NaC4N3 (P-1, triclinic); r2SCAN; calculated largest gap near EF 3.983 eV; calculated E_LUMO − E_HOMO 3.983 eV
Sr5(BO3)3Br (C2221, orthorhombic); r2SCAN (remark: signs depend on the cell's orientation); r41 (electronic contribution) -0.29 pm/V; r63 (electronic contribution) -0.28 pm/V; r52 (electronic contribution) -0.28 pm/V
orthorhombic perovskite ScAlO3; HSE06; calculated direct gap Eg^dir 4.66 eV
TlHgAsS3 (Cmce, orthorhombic); r²SCAN+rVV10; 44 component of the elastic stiffness tensor in Voigt notation 15.8 GPa; 55 component of the elastic stiffness tensor in Voigt notation 11.4 GPa; 66 component of the elastic stiffness tensor in Voigt notation 16.4 GPa
KTiO3 (C2/m, monoclinic), at the lattice parameters of KHfO3; r2SCAN; lowest Γ-point phonon frequency excluding acoustic modes (imaginary reported as negative) -128.3 cm^-1
Sr2Ca2Bi2O (I4/mmm, tetragonal); r²SCAN+rVV10; magnitude of CQ(Ca) 3.96 MHz; max. NQR freq. (Ca) 0.847 MHz; EFG tensor eigenvalue Vzz for Bi 2.08 ×10²¹ V/m²; asymmetry parameter η of the Bi EFG tensor 0.00; magnitude of CQ(Bi) 21.2 MHz; max. NQR freq. (Bi) 3.54 MHz
Tl4YNp3Se8 (R-3m, rhombohedral); r²SCAN+rVV10; effective DOS Nv (T = 300 K) 4.1e+19 cm⁻³; E(VB) − E(VB−1) in the spin channel of the valence-band maximum 0.00 eV; splitting between the highest spin-up and highest spin-down valence states 0.75 eV
HfRh5As (P4/mmm, tetragonal); r2SCAN; D(EF) 0.64 per eV per atom